Computed values

Crystal, Case, Theory, Remark, Upward shift of the SiO2 band edges relative to silicon caused by the dopant [eV]
antimony impurity on the Si site at a graded Si(001)/SiO2 interface, 1.69×10¹⁴ per cm², DFT-HSE06, a nearly equal site gives another shift; includes band bending; an idealized interface; this method failed its lab check, -0.55